Simulation summary

r²SCAN gives La(CN2)Cl (space group P21/m) a CV at 50 K of 20.0 J/(mol K), a CV at 100 K of 50.5 J/(mol K), a CV at 200 K of 80.0 J/(mol K), a CV at 298 K of 92.5 J/(mol K), a CV at 600 K of 108.5 J/(mol K) and a CV at 1000 K of 116.5 J/(mol K). r2SCAN+rVV10 predicts that Rb2MnS2 (space group Ibam) has a CV at 50 K of 52.0 J/(mol K), a CV at 100 K of 87.5 J/(mol K), a CV at 200 K of 111.5 J/(mol K), a CV at 298 K of 118.5 J/(mol K), a CV at 600 K of 123.0 J/(mol K) and a CV at 1000 K of 124.0 J/(mol K). r2SCAN+U predicts that rhombohedral Bi2CaMnO6 (space group R3, rhombohedral) has a CV at 50 K of 43 J/(mol K), a CV at 100 K of 93 J/(mol K), a CV at 200 K of 166 J/(mol K), a CV at 298 K of 202 J/(mol K), a CV at 600 K of 236 J/(mol K) and a CV at 1000 K of 244 J/(mol K). r²SCAN predicts that tetragonal Ba2FO3Sc (space group I4mm, tetragonal) has a CV at 50 K of 38.5 J/(mol K), a CV at 100 K of 84.0 J/(mol K), a CV at 200 K of 131.6 J/(mol K), a CV at 298 K of 151.2 J/(mol K), a CV at 600 K of 168.0 J/(mol K) and a CV at 1000 K of 172.2 J/(mol K). r2SCAN+rVV10 gives monoclinic S3Tl2Zr (space group P21/m, monoclinic) a CV at 50 K of 61.8 J/(mol K), a CV at 100 K of 100.8 J/(mol K), a CV at 200 K of 132.0 J/(mol K), a CV at 298 K of 141.0 J/(mol K), a CV at 600 K of 147.6 J/(mol K) and a CV at 1000 K of 148.8 J/(mol K). r2SCAN+rVV10 predicts that orthorhombic Ba2BiInS5 (space group Cmc21, orthorhombic) has a CV at 50 K of 81.0 J/(mol K), a CV at 100 K of 148.5 J/(mol K), a CV at 200 K of 198.0 J/(mol K), a CV at 298 K of 211.5 J/(mol K), a CV at 600 K of 221.4 J/(mol K) and a CV at 1000 K of 223.2 J/(mol K). r²SCAN gives orthorhombic Li2MgGeO4 (lithium magnesium germanate) (space group Pmn21, orthorhombic) a CV at 50 K of 11.2 J/(mol K), a CV at 100 K of 40.8 J/(mol K), a CV at 200 K of 102.4 J/(mol K), a CV at 298 K of 140.0 J/(mol K), a CV at 600 K of 180.8 J/(mol K) and a CV at 1000 K of 192.0 J/(mol K). r2SCAN+rVV10 gives tetragonal In2Se4Te (space group I4/m, tetragonal) a CV at 50 K of 77.0 J/(mol K), a CV at 100 K of 130.2 J/(mol K), a CV at 200 K of 161.0 J/(mol K), a CV at 298 K of 168.0 J/(mol K), a CV at 600 K of 172.9 J/(mol K) and a CV at 1000 K of 174.3 J/(mol K).